Computed values

Compound	Symmetry	System	Method	Remark	Result
Ca6Ge5N2	Pmmn	-	r²SCAN	-	ω$_{p}$ 2.02 eV; Fermi-surface rms average of v$_{F}$ 5.57 ×10⁵ m/s; resistivity–mean free path product (ρλ) 67.9 ×10⁻¹⁶ Ω m²; lowest plasma frequency ω$_{p}$ 0.49 eV; highest plasma frequency ω$_{p}$ in any direction 3.36 eV; product of resistivity and electron mean free path along the most favourable axis 24.5 ×10⁻¹⁶ Ω m²
tetragonal Ba$_{4}$Sb$_{2}$O (001)/tetragonal Bi$_{2}$O$_{2}$Se (112) stack	-	-	r2SCAN+rVV10	-	ideal work of separation (W$_{sep}$) 1.23 J m-2; shortest interatomic distance across the interface 2.63 Å
Ga$_{2}$Cu$_{9}$Ca$_{3}$	Immm	-	r²SCAN	-	smallest copper–copper separation d$_{min}$ 2.43 Å; Cu–Ga nearest-neighbor distance 2.45 Å; Ca–Cu nearest-neighbor distance 2.85 Å
alpha-quartz SiO2	P3221	Hf on Si's site next to interstitial F	r²SCAN	the host may rearrange around Hf_Si–F_i(0); Hf_Si–F_i can rearrange into a lower defect	ε(0/-) − E$_{v}$ 1.16 eV